DFT results

AuGeP in C2, monoclinic, at 600 K; r²SCAN; force from third-order IFCs as % of that from second-order IFCs at classical thermal displacements 20; 4ph percentage of the scattering rate of heat-carrying modes 14; coherences' conductivity κC as a percentage of total lattice thermal conductivity 0.00
BiPt3O8 in P63mc, at 600 K; r²SCAN; force from third-order IFCs as % of that from second-order IFCs at classical thermal displacements 17; 4ph percentage of the scattering rate of heat-carrying modes 6; coherences' conductivity κC as a percentage of total lattice thermal conductivity 7
DyTiO3Cl in C2/m, monoclinic, at 600 K; r²SCAN; force from third-order IFCs as % of that from second-order IFCs at classical thermal displacements 21; 4ph percentage of the scattering rate of heat-carrying modes 12; coherences' conductivity κC as a percentage of total lattice thermal conductivity 26
fcc Rh, at 600 K; r²SCAN; force from third-order IFCs as % of that from second-order IFCs at classical thermal displacements 21; 4ph percentage of the scattering rate of heat-carrying modes 40; coherences' conductivity κC as a percentage of total lattice thermal conductivity 0.00